DFT results

We ran r²SCAN on Ba2MgZn5 (P1, no. 1) and found that its mean Bader atomic volume of barium is 29.9 Å3, its mean Bader atomic volume of magnesium is 13.0 Å3 and its mean Bader atomic volume of zinc is 25.6 Å3.
When Mg on Zn's site next to S on O's site in wurtzite ZnO (P63mc) is calculated with HSE06, the metastable double donor level (2+/1+) above E_v is 0.10 eV, the metastable double donor level (2+/1+) below E_c is 2.43 eV, the metastable donor level (1+/0) above E_v is 0.03 eV and the metastable donor level (1+/0) below E_c is 2.51 eV.